Computed values

Q: What does DFT-r2SCAN give for a Co substitutional on Al (next to 6 Al and 8 Ru) in intermetallic Ru2Al3 (I4/mmm) (1 in 15)?
A: The D(E) averaged from about 0.4 eV below to about 0.4 eV above EF is 0.285 states/eV per atom, the spin polarization near the Fermi level is -0.14 %, the cell spin magnetic moment is 2.746 μB and the maximum local spin moment is 2.275 μB.

Q: What does HSEsol give for a neutral As monovacancy in Cu2Ca2AsSb (P-6m2) (24-atom cell)?
A: The D(E) averaged from about 0.4 eV below to about 0.4 eV above EF is 0.138 states/eV per atom.